First-principles data

compound; symmetry; theory; D(EF) [per eV per atom]
Sr4AgN; P2_1/c; r²SCAN; 0.51